First-principles data

Formula & Method & Remark & Result \\
\hline
tetragonal YB4(110) covered by B2 PrMg(100) & r2SCAN+rVV10 & - & interface separation energy 3.77 J m-2; d_min (film–substrate) 2.71 Å; contact potential difference V_CPD -2.26 eV \\
cubic MnS(100) covered by fcc Pt(111) & r2SCAN+rVV10 & this method failed a lab check: work of separation & interface separation energy 1.78 J m-2 \\
cubic RbAu(110) covered by tetragonal Ba2PbO4(001) & r2SCAN+rVV10 & - & interface separation energy 0.485 J m-2; d_min (film–substrate) 2.69 Å; interface dipole potential -0.190 eV \\
stannite Cu2CdGeTe4(110) covered by orthorhombic Cu2SnTe3(010) & r2SCAN+rVV10 & this method failed a lab check: work of separation & interface separation energy 0.597 J m-2 \\
Fm-3m MnO(100) on Immm RbO(001) & r2SCAN+rVV10 & - & interface separation energy 0.192 J m-2; d_min (film–substrate) 3.57 Å; interface dipole potential 0.814 eV \\
chalcopyrite CuAlTe2(110) covered by C40 TaGe2(10-10) & r2SCAN+rVV10 & this method failed a lab check: work of separation & interface separation energy 1.34 J m-2 \\
rhombohedral Ba3Nb2O8(01-12) covered by orthorhombic Sc2Te3(001) & r2SCAN+rVV10 & - & interface separation energy 0.93 J m-2; d_min (film–substrate) 1.96 Å; interface dipole potential 1.79 eV \\
cubic Sc2O3(100) covered by HfO2(001) [Pbca] & r2SCAN+rVV10 & - & interface separation energy 2.10 J m-2; d_min (film–substrate) 2.03 Å; interface dipole potential 0.56 eV \\
rhombohedral GaF3(11-20) covered by rock-salt InTe(100) & r2SCAN+rVV10 & this method failed a lab check: work of separation & interface separation energy 0.455 J m-2 \\
cubic BaSnO3(100) covered by rhombohedral NaBiO3(0001) & r2SCAN+rVV10 & - & interface separation energy 0.848 J m-2; d_min (film–substrate) 2.24 Å; interface dipole potential -1.52 eV \\
cubic SrS(100) covered by cubic LaN(100) & r2SCAN+rVV10 & - & interface separation energy 0.499 J m-2; d_min (film–substrate) 3.06 Å; interface dipole potential 0.0181 eV \\
orthorhombic Sr2Sn(001) covered by tetragonal FePt(001) & r2SCAN+rVV10 & this method failed a lab check: work of separation & interface separation energy 2.39 J m-2 \\
cubic ScAl3(100) covered by hexagonal WC(10-10) & r2SCAN+rVV10 & - & interface separation energy 4.30 J m-2; d_min (film–substrate) 2.14 Å; contact potential difference V_CPD 1.04 eV \\
interface between Sb(0001) and Mo2N(101) & r2SCAN+rVV10 & - & work of interfacial separation per unit area 1.21 J m-2; W_adh (upper limit 2 × metal surface energy) 0.60 J m-2; Young's contact angle 0 °; metal–substrate distance 2.25 Å \\
tetragonal BaNb4O6(001) covered by cubic RuAl(100) & r2SCAN+rVV10 & - & interface separation energy 3.65 J m-2; d_min (film–substrate) 2.14 Å; contact potential difference V_CPD 1.48 eV \\
tetragonal PtS(100) covered by trigonal Te(10-10) & r2SCAN+rVV10 & - & interface separation energy 1.07 J m-2; d_min (film–substrate) 2.60 Å; interface dipole potential -0.62 eV \\
orthorhombic InPO4(112) covered by hexagonal LaGa2(10-12) & r2SCAN+rVV10 & this method failed a lab check: work of separation & interface separation energy 2.27 J m-2 \\
TiO2(100) [P42/mnm] covered by tetragonal Ba2SnO4(001), lattice match 2 & r2SCAN+rVV10 & - & interface separation energy 0.382 J m-2; d_min (film–substrate) 2.83 Å; interface dipole potential -1.51 eV \\
cubic Cs2TeCl6(110) covered by cubic Rb3AuO(110) & r2SCAN+rVV10 & - & interface separation energy 0.42 J m-2; d_min (film–substrate) 3.13 Å \\
interface between Ru(0001) and Sc2Si2O7(111) & r2SCAN+rVV10 & this method failed a lab check: a work of adhesion's change between two substrates & work of interfacial separation per unit area 1.03 J m-2; W_adh (upper limit 2 × metal surface energy) 1.03 J m-2; Young's contact angle 133 ° \\
monoclinic TaON(100) covered by tetragonal PtS(101) & r2SCAN+rVV10 & - & interface separation energy 0.840 J m-2; d_min (film–substrate) 2.02 Å; interface dipole potential 0.359 eV \\
rock-salt PaN(100) covered by cubic HfW2(100) & r2SCAN+rVV10 & - & interface separation energy 3.48 J m-2; d_min (film–substrate) 2.11 Å; contact potential difference V_CPD 1.48 eV \\
interface between Pd(111) and MoO2(010) & r2SCAN+rVV10 & - & work of interfacial separation per unit area 1.39 J m-2; W_adh (upper limit 2 × metal surface energy) 1.39 J m-2; Young's contact angle 105 °; metal–substrate distance 1.71 Å \\
tetragonal InBi(102) covered by monoclinic Pt3Si(11-1) & r2SCAN+rVV10 & - & interface separation energy 1.77 J m-2; d_min (film–substrate) 2.61 Å; contact potential difference V_CPD 1.16 eV \\